Calculated properties

Ni2AgCuAl6 (P3m1) by r²SCAN => volume of the conventional unit cell 147.0 Å³, number of atoms in the cell 10
Ga6N3P2As (#25) by MACE-MPA-0 (machine-learned potential) => volume of the conventional unit cell (12 atoms) 195.8 Å³
rubidium mercury tin telluride (Rb2HgSnTe4) (#121) by HSE06 => volume of the conventional unit cell 605.4 Å³, number of formula units Z 2
scandium mercury carbide (ScHgC2) (#129) by GGA-PBE => volume of the conventional unit cell (8 atoms) 133.9 Å³